Calculated properties

1. orthorhombic tridymite (SiO₂) (C222₁): SevenNet-0 (machine-learned potential) unit cell volume 379.2 Å³, number of atoms in the cell 24